Compound  Symmetry  Case  Functional  Remark  Result
Sc3PtZn3Si2  P-62m  (10-10) surface, 22.5 Å film  r²SCAN  -  WF 3.34 eV
Ba2Pd8As  Amm2  -  r²SCAN  -  unscreened intraband plasma energy 2.86 eV; minimum unscreened ħω_p over polarizations 1.75 eV; lowest-energy plasmon 23.09 eV; plasmonic FOM (−Re ε/Im ε) at 633 nm 0.04; opaque-surface solar absorptance α_sol 44 %; luminous transmittance T_lum for a 10 nm thin film 27 %
CrGePO  P4/nmm  -  r²SCAN  -  P 3p orbital occupancy per atom 3.4; E_F-referenced center of mass of the occupied P 3p partial DOS -4.73 eV; O 2p orbital occupancy per atom 5.1; E_F-referenced center of mass of the occupied O 2p partial DOS -4.98 eV
Sn4Pt3MgBa2  P-4m2  -  r²SCAN  -  principal component of the electric field gradient at the barium site 5.04 ×10²¹ V/m²; Ba quadrupolar asymmetry parameter η_Q 0.52; absolute value of the nuclear quadrupole coupling constant of barium 28.8 MHz; highest NQR transition frequency for Ba 15.0 MHz; principal component of the electric field gradient at the magnesium site -0.54 ×10²¹ V/m²; Mg quadrupolar asymmetry parameter η_Q 0.00
AlRhTm  Pnma  -  r²SCAN  -  elastic stiffness constant C11 165 GPa; elastic stiffness constant C12 110 GPa; elastic stiffness constant C13 77.5 GPa; elastic stiffness constant C22 151 GPa; elastic stiffness constant C23 113 GPa; elastic stiffness constant C33 182 GPa
Sr2O2F2  C2/m  -  r²SCAN  -  bulk elastic modulus 77 GPa
CuZr3O  Cmcm  -  r²SCAN  metallic, and in good metals electrons carry most of the heat  electronic part of the thermal conductivity at 300 K derived from the electrical resistivity via the W–F law 8.0 W/mK; K/μ 2.17; speed of sound (longitudinal) 5.83 km/s; shear wave velocity 3.11 km/s; Debye velocity 3.48 km/s; Debye temp. 407 K; amorphous limit of the lattice thermal conductivity 1.0 W/mK
Te3Se  Im-3m  -  r2SCAN+rVV10  -  unscreened intraband plasma energy 10.43 eV; lowest-energy plasmon 5.72 eV; plasmonic FOM (−Re ε/Im ε) at 633 nm 9.6; opaque-surface solar absorptance α_sol 3 %; luminous transmittance T_lum for a 10 nm thin film 27 %; mean ε2 over 800–2500 nm (interband only, no Drude term) 27
AuBiS2  P2/c  -  r2SCAN+rVV10  -  mean atoms-in-molecules (AIM) basin volume for Bi 22.6 Å³; mean atoms-in-molecules (AIM) basin volume for Au 30.1 Å³; mean atoms-in-molecules (AIM) basin volume for S 26.9 Å³
a-SiNO (atomic ratio Si:N:O = 36.4:18.2:45.5)  -  Ni(i) defect, mean over sites  HSE  this method failed its lab check in oxides; a learned potential made the glass; HSE06 spreads holes too much in silica  (2+/+) double donor level above the valence band 0.64 eV; (2+/+) double donor level below the conduction band 4.81 eV; (+/0) donor level above the valence band 3.16 eV; (+/0) donor level below the conduction band 2.29 eV
RbCeCdSe3  Cmcm  -  r2SCAN+rVV10  -  electron DOS mass m_de 20 mₑ; effective conduction band density of states (300 K) 2.2e+21 per cm³; CB1–CB2 separation within the CBM spin channel 0.02 eV; valence-band density-of-states effective mass 21 mₑ; effective density of states in the valence band at 300 K 2.4e+21 per cm³; separation of the two highest valence bands in the VBM spin channel 1.37 eV
RePmCaN4  P2_1/m  -  HSE  4f levels left out  theoretical direct band gap 3.22 eV; theoretical fundamental gap including spin–orbit effects 3.03 eV; theoretical SOC-corrected minimum direct gap 3.20 eV
Li3CrPu3S8  R-3m  -  r²SCAN  -  mean atoms-in-molecules (AIM) basin volume for Li 3.9 Å³; mean atoms-in-molecules (AIM) basin volume for Cr 10.1 Å³; mean atoms-in-molecules (AIM) basin volume for Pu 19.7 Å³; mean atoms-in-molecules (AIM) basin volume for S 29.8 Å³
CsCl-type CoTi  -  -  r²SCAN  -  second-highest principal plasma energy divided by the highest 1; solar absorptance of a flat surface 49 %; daylight transmittance at a film thickness of 10 nm 21 %; plasmonic FOM (−Re ε/Im ε) at 633 nm 0.00; optical reflectance for 633 nm light 47 %; difference in %R between polarizations (λ = 633 nm) 0 points
beta-Si3N4  P6_3/m  (B(Si) + C(N)) complex  HSE  -  total magnetization for charge state q = +2 0 μ_B; total magnetization for charge state q = +1 1 μ_B; total magnetization for charge state q = 0 0 μ_B; total magnetization for charge state q = -1 1 μ_B; total magnetization for charge state q = -2 0 μ_B
sulvanite Cu3NbTe4  P-43m  N on Te's site, in the growth that favours it most  r2SCAN+rVV10 with HSE06 band edges  -  formation energy with the Fermi level at midgap 2.28 eV
Hf2FeGe  P21/m  -  r²SCAN  -  elastic stiffness constant C46 6.6 GPa
Al2Ni4ZrSc  P-6m2  Ga(Al) defect, 25% Ga  LDA  -  N(E) within ~0.4 eV of E_F 0.647 states/eV per atom
Hf4Mn3Rh  P2/m  -  r²SCAN  -  cell volume per atom 17.6 Å^3/atom
Mo2La2O7  Pnnm  -  r2SCAN+U  -  bulk elastic modulus 137 GPa
CaRu2Zn2C  P4/mmm  -  r²SCAN  -  L* value 73; CIE 1976 a* coordinate 0.00; CIELAB b* -2; C* (CIELAB color) 2
HfZrGeS6  P3m1  on the lattice of ZrTiGeS6  rVV10  -  lowest zone-center optical phonon frequency (negative if imaginary) 25.99 1/cm
Ta3LaO9  Pnma  at 300 K  r²SCAN  -  thermal-conductivity-weighted median phonon group velocity 2.4 km/s
AuCuPd6  P4/mmm  -  r²SCAN  metallic, and in good metals electrons carry most of the heat  K/μ 3.55; speed of sound (longitudinal) 4.38 km/s; shear wave velocity 1.98 km/s; Debye velocity 2.23 km/s; Debye temp. 271 K; amorphous limit of the lattice thermal conductivity 0.77 W/mK
NdMnSi  P4/nmm  -  r²SCAN  -  Nd 5d orbital occupancy per atom 2.3; E_F-referenced center of mass of the occupied Nd 5d partial DOS -2.11 eV; Mn 3d orbital occupancy per atom 5.6; E_F-referenced center of mass of the occupied Mn 3d partial DOS -3.37 eV; Si 3p orbital occupancy per atom 3.3; E_F-referenced center of mass of the occupied Si 3p partial DOS -2.72 eV
Zn2TlK2F7  I4/mmm  -  r²SCAN  -  formation energy from the elements -2.65 eV atom⁻¹
ZnFe9  Cmmm  -  r²SCAN  -  cell volume per atom 11.9 Å^3/atom
NaClO4·2H2O  P-1  holes in the valence band  r2SCAN with spin–orbit coupling  The holes are so heavy that they may hop rather than move in bands, which the calculation assumes  S (600 K, doping 1e+18 cm⁻³) 854 μV K⁻¹; S (600 K, doping 1e+19 cm⁻³) 656 μV K⁻¹; S (600 K, doping 1e+20 cm⁻³) 458 μV K⁻¹; S (600 K, doping 1e+21 cm⁻³) 260 μV K⁻¹
wurtzite InSb  P6_3mc  electron transport  r2SCAN with spin–orbit coupling  The undoped crystal's own electrons and holes change the coefficient by 10 μV/K or more up to 10¹⁸ per cm³ at 600 K and up to 10¹⁹ at 900 K, and the second set's often at heavier doping and lower temperature too. Those values hang on the gap, and on giving electrons and holes the same relaxation time. r2SCAN can close a real gap. HSE06 gives these bands a gap of 0.12 eV  S (600 K, doping 1e+18 cm⁻³) -96 μV K⁻¹; S (600 K, doping 1e+19 cm⁻³) -102 μV K⁻¹
BeMgCsF5  P1  -  HSE  -  lowest zone-center optical phonon frequency (negative if imaginary) 31.69 1/cm
Ti4AlSnC2  P-6m2  -  r²SCAN  -  L* value 74; CIE 1976 a* coordinate 0.00; CIELAB b* 4; C* (CIELAB color) 4
Pd2NbGa  P4/mmm  -  r²SCAN  -  reflectance (λ = 450 nm) 44 %; reflectance (λ = 550 nm) 50 %; reflectance (λ = 633 nm) 59 %; reflectance (λ = 650 nm) 61 %